Calculated properties

rhombohedral Co3 Pd1 Pt3 in #146
functional: revPBE
volume of the unit cell (hexagonal axes, Z = 3): 295.1 Å³

tetragonal Ga1 Ir4 La2 Sn3 in #115
functional: HSE06 hybrid DFT
cell volume (10 atoms): 210.8 Å³